| formula | space group | theory | result |
|---|---|---|---|
| orthorhombic GdGaAl₃ | Fmm2 | PET-OMat-S (machine-learned potential) | cell volume V 397.8 Å³; number of formula units Z 4 |
| trigonal SrLaPd₂P₂ | P-3m1 | PET-MAD-S 1.6 (machine-learned potential) | conventional cell volume 129.3 Å³; number of atoms in the cell 6 |